{"compound": "η-Ti3N2", "space_group": "R-3m", "system": "at 20 GPa", "method": "MACE-MPA-0 (machine-learned potential)", "lowest optical phonon at the zone centre (negative if imaginary) [cm⁻¹]": 182.9}
{"compound": "Cl6 In2 Li1 Np1", "space_group": "C2/m", "method": "r²SCAN+U", "energy above hull [meV/atom]": 52, "density [g/cm³]": 4.03}
{"compound": "zinc-blende SiGe", "system": "(As_Si–H_i) defect complex, an ordered alloy", "method": "hybrid DFT (HSE06)", "remark": "As_Si–H_i(0) can rearrange into a lower defect; As_Si–H_i can rearrange into a lower defect", "binding energy (positive if they attract) (Fermi level at mid-gap) [eV]": 0.49, "binding energy (positive if they attract) (Fermi level at the conduction band's bottom) [eV]": 0.49, "binding energy (positive if they attract) (between neutral defects) [eV]": 1.40}
{"compound": "SrGaTaO5", "space_group": "C2/c", "system": "at 600 K", "method": "DFT (r2SCAN)", "frequency below which heat is carried in 100 nm grains (50%) [cm-1]": 74, "frequency below which heat is carried in 100 nm grains (90%) [cm-1]": 363}
{"compound": "Ca2 Ga1 Nb1 O6", "space_group": "I4/m", "method": "DD-RSH-CAM+SOC", "calculated smallest direct gap [eV]": 6.636}
{"compound": "Ga1 Li1 Pt1 Ti1", "space_group": "F-43m", "method": "DFT (r2SCAN)", "lattice constant a [Å]": 6.095, "density [g/cm³]": 9.374, "mean distance to the nearest neighbour [Å]": 2.639}
{"compound": "Ag2 Ca3 F8", "space_group": "P2/m", "method": "DFT (r2SCAN)", "energy of formation [eV per atom]": -3.19}
{"compound": "Ca1 Cl2 O4", "system": "V_Cl^0 in a sheet, 28-atom cell, from the pure elements", "method": "r²SCAN+rVV10", "defect formation energy [eV]": 0.99}
{"compound": "Cd1 Cu2 Se3 Sn1 Te1", "space_group": "Cm", "system": "V_Se, site 2a at 0.88 0 0.77, in the growth that favours it most", "method": "r²SCAN+rVV10 with HSE06 band edges", "remark": "further charges may be stable", "formation energy with Fermi level at valence band top (charge 0) [eV]": 1.20}
{"compound": "CaPbF6", "space_group": "R-3", "method": "SevenNet-l3i5 (machine-learned potential)", "lowest optical phonon at the zone centre (negative if imaginary) [cm⁻¹]": -76.54}
{"compound": "MnNi3Ga2", "space_group": "P-3m1", "system": "-1.5% biaxial strain in the (0001) plane", "method": "HSEsol", "calculated band gap [eV]": 0.00}
{"compound": "InSnCu2", "space_group": "P-6m2", "system": "3 + 3 superlattice", "method": "hybrid DFT (HSE06)", "density of states within about 0.4 eV of the Fermi level [states/eV per atom]": 0.315}
{"compound": "Te replacing Si at the interface between C49-TiSi2(131) and Si(111)", "system": "1.3×10¹⁴ per cm²", "method": "hybrid DFT (HSE06)", "remark": "an idealized interface; the same calculation in r2SCAN failed its lab check", "shift of the electron barrier (doped less clean) [eV]": -0.47}
{"compound": "Br4 Ge1 Na2", "space_group": "Pbam", "method": "r²SCAN+rVV10", "energy above hull [meV/atom]": 23, "cohesive energy [eV/atom]": 3.00, "density [g/cm³]": 3.78}
{"compound": "Au3 Ni1 Y2", "space_group": "Pmm2", "method": "DFT (r2SCAN)", "colour CIELAB (L*)": 78, "colour CIELAB (a*)": 3, "colour CIELAB (b*)": 7, "colour CIELAB (C*)": 7}
{"compound": "gallium phosphide", "system": "Cl interstitial migration, zinc-blende, 1- charge state", "method": "hybrid DFT (HSE06)", "remark": "not checked against measurements", "migration barrier (in all three dimensions) [eV]": 0.69}